| formula | space group | system | theory | remark | result |
|---|---|---|---|---|---|
| barium scandium hafnium selenide Ba2ScHfSe6 | Fm-3m | - | r2SCAN+rVV10 | - | unscreened free-carrier plasma energy ħω_p 2.30 eV; lowest volume plasmon energy E_p 0.90 eV; optical transparency window width ΔE above the plasmon 0.64 eV; solar absorptance α_s (opaque) 71 %; visible light transmittance of a 10 nm film 56 %; mean imaginary dielectric constant ε₂ due to interband transitions at wavelengths of 800 to 2500 nm 0.91 |
| BaZnGaF7 | P21/c | Tb on Ba's site | r2SCAN with HSE06 band edges | - | FWHM at 300 K of the luminescence from hole capture by a centre of charge 0 0.97 eV |
| iridium indium germanide IrInGe | P4/nmm | - | r2SCAN meta-GGA | - | imaginary part of the interband dielectric function at 0.5 eV 63; imaginary part of the interband dielectric function at 0.75 eV 52; imaginary part of the interband dielectric function at 1 eV 31; imaginary part of the interband dielectric function at 1.25 eV 19; imaginary part of the interband dielectric function at 1.5 eV 12; imaginary part of the interband dielectric function at 2 eV 8.0 |
| holmium palladium germanide HoPd2Ge | Pnma | - | r2SCAN meta-GGA | - | mean atoms-in-molecules (AIM) basin volume for Ho 15.8 Å³; mean atoms-in-molecules (AIM) basin volume for Pd 19.9 Å³; mean atoms-in-molecules (AIM) basin volume for Ge 16.2 Å³ |
| La5Sb3Br | P63/mcm | (10-11)-oriented surface, terminated by a half-occupied layer of Br over La | r2SCAN+rVV10 | - | tensile surface stress τ averaged over in-plane directions 0.6 N/m |
| Ba2MgTeO6 | Fm-3m | - | PET-OMat-S (machine-learned potential) | - | Hill shear modulus 68.09 GPa; Hill Young's modulus E_H 169.3 GPa; second-order elastic constant C11 170.3 GPa; second-order elastic constant C12 79.47 GPa; second-order elastic constant C44 89.35 GPa; polycrystalline Poisson's ratio ν (Hill average) 0.243 |
| Mn-Fe-Al compound Mn2Fe5Al | P4/mmm | double counting: fixed, bands: pbesol, kelvin: 600 | PBEsol+DMFT at 600 K with a fixed double counting | - | magnetic-ion character at the poorer band edge in DMFT, set to 0 if gapless or if a wide band determines the gap 0.00 %; DMFT lasting moment m averaged over the Fe sites 1.32 μ_B |
| C16H11Cl3O5 | P-1 | - | HSE06 hybrid DFT | - | calculated VBM–CBM gap 2.2 eV |
| Sc-Ru-Pd compound Sc3RuPd2 | P4/mmm | - | r2SCAN meta-GGA | - | bulk modulus 129 GPa |
| Cr2Ru5Ir | Amm2 | - | r2SCAN meta-GGA | - | Cr 3d partial density of states at the Fermi level per eV per Cr atom 0.51; Ru 4d partial density of states at the Fermi level per eV per Ru atom 0.53; Ir 5d partial density of states at the Fermi level per eV per Ir atom 0.36 |
| AuRuF6 | R-3 | - | r2SCAN meta-GGA | elastically unstable | crystal density 5.89 g/cm³ |
| Cu(001)/orthorhombic perovskite-type LaScO3(001) | - | - | r2SCAN+rVV10 with HSE06 band edges | - | electron barrier height 2.23 eV |
| Ba-Sr-Zn compound BaSrZn2 | P4/mmm | - | r2SCAN meta-GGA | - | product of resistivity and electron mean free path along the least favourable axis 16.5 ×10⁻¹⁶ Ω m² |
| Cs2PbTe4 | Pnma | - | r2SCAN+rVV10 | - | crystal density 5.53 g/cm³; E_compound − E_competing phases 49 meV atom⁻¹; atomization energy per atom 2.85 eV per atom |
| scandium nickel germanide ScNi3Ge2 | P63/mmc | - | r2SCAN meta-GGA | - | mean atoms-in-molecules (AIM) basin volume for Sc 11.2 Å³; mean atoms-in-molecules (AIM) basin volume for Ni 12.7 Å³; mean atoms-in-molecules (AIM) basin volume for Ge 16.9 Å³ |
| PbSb2Te4 | R-3m | - | r2SCAN+rVV10 | - | cell volume per atom 33 Å³/atom |